Compound	Space group	System	Theory	Remark	Result
Zn2FeV	I4/mmm	-	r2SCAN	-	E_form -0.06 eV atom⁻¹
La3AsSe3	R3c	-	r2SCAN	-	rigidity modulus 36 GPa; modulus of elasticity in tension 91 GPa
Ti2Mn6Ca7SrO23	P1	-	r²SCAN+U	-	nearest-neighbour bond length d(Ti–O) 1.75 angstrom; nearest-neighbour bond length d(Mn–O) 1.88 angstrom; nearest-neighbour bond length d(Ca–O) 2.31 angstrom; nearest-neighbour bond length d(Sr–O) 2.44 angstrom
SrPd5As3	Cmcm	-	r2SCAN	-	bulk modulus 115 GPa
Nb2RuPdSn2	I-42d	(001) surface, ending in Nb2Sn2 over RuPd	r2SCAN	-	work function 4.20 eV
TiSiO4	F-43m	holes in the valence band	HSE06+SOC	-	maximum power factor per unit relaxation time (PF/τ) at 300 K 40 ×10¹⁰ W/(m K² s); maximum power factor per unit relaxation time (PF/τ) at 600 K 66 ×10¹⁰ W/(m K² s); maximum power factor per unit relaxation time (PF/τ) at 900 K 80 ×10¹⁰ W/(m K² s)
Rb3NpPu2Te6	C2/m	-	r²SCAN+rVV10	-	max. atomic-sphere spin moment ms 4.99 μB
Mg4Sr	I4/m	-	TM	-	electronic DOS in a window of about ±0.2 eV centered on the Fermi energy 0.483 states/eV per atom
Cu2CaGeS4 (100)	I-42m	5.8 Å film	HSE06	-	mean nearest-neighbor separation 2.302 angstrom; geometric slab thickness excluding atomic radii 5.400 angstrom; shortest interatomic distance 2.212 angstrom
Y4GeO8	Pnma	point defect V_Y, site 4c at 0.22 0.25 0.03	r²SCAN with HSE06 band edges	-	FWHM at 300 K of the luminescence from electron capture by a centre of charge -2 0.68 eV
delafossite AgLuO2 (01-15)	R-3m	top layer half a layer of Ag, then O, from the bulk band edges	r2SCAN	-	CBM depth below vacuum 2.55 eV
ThNF	R-3m	point defect F_i, in the growth that favours it most	r²SCAN with HSE06 band edges	-	defect formation energy of the 0 charge state for EF at the valence band edge 2.67 eV; defect formation energy of the -1 charge state for EF at the valence band edge 2.71 eV
UCsTe2Cl	P21/m	-	r²SCAN+rVV10 shifted to the HSE06 gap	-	computed absorption threshold measured from the band-gap energy 0.18 eV; α_dir(589 nm) 6.5 per μm; photovoltaic efficiency limit of a 0.5 μm film from direct optical transitions 24.9 %
Bi3Gd4 (100)	I-43d	-	r²SCAN+rVV10	-	specific surface energy 0.96 J m⁻²
Y4GeS3	R-3m	-	PBEsol	-	mass density 5.08 g/cm³; ΔE vs. competing phases 57 meV per atom; total DOS at the Fermi energy 0.29 per eV per atom
amorphous Si-B-Al-O (cation ratio Si:B:Al = 45:33:22)	-	-	r²SCAN+rVV10	a learned potential made the glass	ρ 2.245 g/cm³; modulus of elasticity in tension 59.137 GPa; mean cation coordination number 3.706; mean bond length ⟨d⟩ 1.586 angstrom; energy of formation from the elements -2.850 eV atom⁻¹
Fe2GdBaO5	Pmma	-	r²SCAN+U	-	per-atom electron population of the occupied Ba(5p) states 5.9; mean energy of the filled barium 5p states measured from the valence band edge -12.58 eV; per-atom electron population of the occupied Gd(5d) states 1.2; mean energy of the filled gadolinium 5d states measured from the valence band edge -4.22 eV; per-atom electron population of the occupied Gd(4f) states 7.1; mean energy of the filled gadolinium 4f states measured from the valence band edge -4.02 eV
MoNb4Ta2	P-1	-	r2SCAN	metallic, and in good metals electrons carry most of the heat	Pugh's ratio B/G 4.99; compressional wave velocity 4.68 km/s; transverse elastic wave velocity vt 1.86 km/s; average sound velocity 2.11 km/s; T_Debye 241 K; κL,min 0.69 W/m·K
P-3m1 Ac2O3(01-11) grown on Pnma YCuS2(101)	-	-	r²SCAN+rVV10 with HSE06 band edges	-	VBO (Ac2O3 − YCuS2) -0.91 eV; CBO (Ac2O3 − YCuS2) 1.32 eV
AlAgNiCo	Pmm2	-	r2SCAN	-	total magnetic moment per atom 0.55 μ_B/atom
NiLi3NaTeO6	C2	-	r²SCAN+U	-	Ni-site μ_spin magnitude (incl. SOC) 1.69 μB
FeCuRb2Cl6	Fm-3m	-	r²SCAN+U	-	principal EFG component Vzz at the Rb site -0.13 ×10²¹ V/m²; EFG asymmetry parameter η at the Rb site 0.00; magnitude of the Rb quadrupole coupling constant 0.419 MHz; highest nuclear quadrupole resonance frequency of rubidium 0.209 MHz; principal EFG component Vzz at the Cu site 1.25 ×10²¹ V/m²; EFG asymmetry parameter η at the Cu site 0.00
SnIn4	C2/m	Sn-119 Mossbauer data	r2SCAN	-	Sn Mössbauer isomer shift with respect to CaSnO3 or SnO2 2.80 mm/s; quadrupole splitting ΔEQ of Sn -0.64 mm/s; principal EFG component Vzz at the Sn site 7.63 ×10²¹ V/m²; EFG asymmetry parameter η at the Sn site 0.19
PdGdP	P63/mmc	-	r2SCAN	-	phonon cut-off frequency ν_max 353 1/cm; average phonon frequency 157 1/cm; Debye temperature ΘD based on the mean phonon frequency ⟨ω⟩ 301 K; largest frequency gap in the phonon band structure 104 1/cm; ZPVE 29.2 meV per atom; gravimetric heat capacity at constant volume (298 K) 0.239 J/(g K)